compound & theory & remark & mean bond length [Å] & formation energy [eV/atom] \\
\hline
Si0.58Sr0.17B0.15Al0.1O1.7 glass & r2SCAN+rVV10 & a learned potential made the glass & 1.871 & -3.012 \\